HSE06 hybrid DFT predicts that NaSmO2 (C2/c) has a heat of formation of -2.77 eV atom⁻¹. r2SCAN meta-GGA predicts that Yb3S2F4 (I4/mmm) has a crystal density of 7.92 g cm⁻³, a formation energy ΔEcp relative to the most competing phases of -76 meV/atom, an E_coh of 5.18 eV atom⁻¹ and a density of states at the Fermi energy of 1.46 per eV per atom. r2SCAN+rVV10 predicts that Gd2NBr2 (P3m1) has a crystal density of 7.03 g cm⁻³, a formation energy ΔEcp relative to the most competing phases of -9 meV/atom, an E_coh of 5.20 eV atom⁻¹ and a density of states at the Fermi energy of 0.15 per eV per atom. r2SCAN+D4 predicts that hexagonal Ge2Sb2Te4Se has a heat of formation of -0.13 eV atom⁻¹. revPBE gives MgZnO2 (P3m1) a lowest zone-center optical phonon frequency (negative if imaginary) of 132.8 cm-1. r2SCAN meta-GGA predicts that NiZrS2 (P3m1) has a calculated Eg of 0.00 eV. r2SCAN+rVV10 predicts that ScSiSe3 (R-3) has a heat of formation of -1.22 eV atom⁻¹. DFT (PBE) gives CrTiV3N5 (Imm2) a heat of formation of -1.11 eV atom⁻¹.